Formula; Space group; Functional; Result
P₃Sc₇; P6₃mc, No. 186; r²SCAN+rVV10; "volume of the unit cell 392.0 Å³; number of formula units Z 2"
BeMgO₃Zn; C2/c, No. 15; r2SCAN; "volume of the unit cell 481.9 Å³; number of atoms in the cell 48"
Ag2HgSnTeSe3; Cm; PET-OMat-S (machine-learned potential); "volume of the unit cell 488.4 Å³; number of formula units Z 2"
Ge₂Se₂SnTe; P3m1, No. 156; PET-OMAD-S (machine-learned potential); "volume of the unit cell 148.4 Å³; number of atoms in the cell 6"
IrLa₆O₁₂; R-3, No. 148; r2SCAN; "volume of the unit cell (hexagonal axes) 913.7 Å³; number of formula units Z 3; volume per atom 16.03 Å³"
chalcopyrite ZnSnN2; I-42d; r²SCAN+rVV10; "volume of the unit cell 213.8 Å³; number of atoms in the cell 16"
MoNbW₈; P-1, No. 2; PBEsol; "volume of the unit cell 157.9 Å³; number of formula units Z 1; volume per atom 15.79 Å³"
Ge₄MgO₉; C2, No. 5; BLYP+D3(BJ); "volume of the unit cell (Z = 2) 334.8 Å³; volume per atom 11.96 Å³"
Bi₃O₁₂SbW₂; P1, No. 1; r²SCAN+U; "volume of the unit cell 249.8 Å³; number of formula units Z 1"
Ag5Al; P4/mmm; MS-B86bl; "volume of the unit cell (6 atoms) 101.0 Å³; volume per atom 16.83 Å³"
Cu₂Ge₇Ni₆Si; Pm, No. 6; r²SCAN+rVV10; "volume of the unit cell 214.9 Å³; number of formula units Z 1"
Ba₇O₂₄SrZn₁₆; Fmmm, No. 69; r²SCANh; volume of the unit cell (192 atoms) 2511 Å³